Calculated properties

ScSbS3, sheet; PBEsol; computed smallest direct gap 1.614 eV
HfNiGe (F-43m); SCAN; formation energy -0.88 eV/atom
KPb2SbTe4 (R-3m); r2SCAN+rVV10; formation energy -0.55 eV/atom
silicon-III; r2SCAN; density 2.54 g/cm³; energy above competing phases 186 meV/atom; cohesive energy 4.48 eV/atom; states at Fermi level 0.04 per eV per atom; vs measured: density 2.559 g/cm³ (Si-III (gamma), cubic, metastable, after pressure release); Si (Fd-3m): cohesive energy 450 kJ/mol (enthalpy of sublimation)
GdMgPt2 (P63/mmc); PBE; density 11.81 g/cm³; energy above competing phases 19 meV/atom; cohesive energy 5.08 eV/atom; states at Fermi level 0.37 per eV per atom
zinc chromate (Cmcm); r2SCAN+U; computed band gap 2.23 eV
K2NaCrAs2 (Ibam); r2SCAN; density 3.08 g/cm³; cohesive energy 2.53 eV/atom; states at Fermi level 0.24 per eV per atom
ordered Ba0.5Sr0.5Bi (Pmma); r2SCAN; net magnetic moment 0.00 μB/atom
Sc2MnGa6 (Fm-3m), double counting: fixed, kelvin: 600; PBEsol+DMFT at 600 K with a fixed double counting; magnetic ions' share of the states at the poorer edge of the gap by DMFT, taken as 0 if there is no gap or a wide band sets it 0.0 %
Lu2CO (R-3m); r2SCAN; density 11.26 g/cm³; cohesive energy 6.79 eV/atom; states at Fermi level 0.038 per eV per atom
Li2Hg4O3 (Fmm2); r2SCAN; net magnetic moment 0.00 μB/atom
CsNbMoO6 (Imma); HSE06 (remark: without LO-TO splitting); highest zone-center phonon frequency 935 cm-1
L11 PtCu (R-3m); PBE; resistivity times mean free path, ρλ (along c) 14.85 10⁻¹⁶ Ω m²
LuScS3 (Pmmn); HSE06; computed band gap 2.24 eV
Mo2CuAl5H (Pmm2); r2SCAN; formation energy -0.21 eV/atom
rock-salt sodium bromide, temperature: 300; Boltzmann equation in PET-MAD, on a structure that the potential relaxed and DFT didn't; share of the lattice thermal conductivity that is tunnelling between modes at 300 K by the Boltzmann equation in a learned potential 3 %; share of the heat-carrying phonons' scattering that is by four-phonon collisions at 300 K by the Boltzmann equation in a learned potential 30 %; free path beyond which half of the heat is carried at 300 K by the Boltzmann equation in a learned potential 24.0 nm